Computed values

GeAsSe in No. 52 by PET-OMat-S+D3(BJ) (machine-learned potential) => conventional cell volume 606.5 Å³, number of atoms in the cell 24
YPd<sub>2</sub>Al in No. 194 by GGA-PBEsol => conventional cell volume (Z = 2) 146.1 Å³, volume per atom 18.26 Å³
CaRuGa<sub>2</sub> in No. 63 by r²SCAN => conventional cell volume (16 atoms) 305.4 Å³
SrMgAu<sub>2</sub>In<sub>2</sub> in No. 164 by HSEsol => conventional cell volume 141.7 Å³, number of formula units Z 1
Zn<sub>3</sub>MoN<sub>4</sub> in No. 31 by r²SCAN => conventional cell volume (16 atoms) 193.5 Å³, volume per atom 12.10 Å³
Ta<sub>2</sub>Se<sub>3</sub> in No. 11 by HSE => conventional cell volume (10 atoms) 199.6 Å³, volume per atom 19.96 Å³
AgCuIn2Se4 in I-4 by r²SCAN+rVV10 => conventional cell volume (Z = 2) 413.4 Å³, volume per atom 25.84 Å³
rock salt zirconium monoarsenide by PET-MAD-S 1.6 (machine-learned potential) => conventional cell volume 163.3 Å³, number of atoms in the cell 8, volume per atom 20.41 Å³
KBaAmWO<sub>6</sub> in No. 216 by r²SCAN => conventional cell volume (Z = 4) 607.6 Å³
Cu2UF6 in P321, #150 by GGA-PBEsol => conventional cell volume 110.2 Å³, number of atoms in the cell 9
Ni<sub>7</sub>Ge in No. 187 by HISS (remark: doubtful: the cell isn't fully relaxed) => conventional cell volume (Z = 1) 97.08 Å³, volume per atom 12.14 Å³
La<sub>4</sub>Ti<sub>3</sub>O<sub>12</sub> in No. 148 by HSE => conventional cell volume (hexagonal axes, 57 atoms) 696.5 Å³, volume per atom 12.22 Å³
Sc<sub>2</sub>Hf<sub>2</sub>N<sub>3</sub> in No. 12 by r²SCAN => conventional cell volume (Z = 2) 185.2 Å³
HfSi<sub>2</sub>N<sub>4</sub> in No. 122 by SevenNet-0 (machine-learned potential) => conventional cell volume (28 atoms) 297.5 Å³, volume per atom 10.63 Å³
MgCd2ZnTe4 in I-4 by r²SCAN => conventional cell volume (16 atoms) 529.4 Å³, volume per atom 33.09 Å³
Ca<sub>3</sub>SiSe in No. 156 by GGA-PBE => conventional cell volume (5 atoms) 145.2 Å³, volume per atom 29.04 Å³